* intermetallic BaAg₂In₂ (space group #139): r²SCAN D(E_F) 0.56 per eV per atom
* barium palladium arsenide (Ba₄Pd₅As₅) (space group #63): r²SCAN D(E_F) 0.37 per eV per atom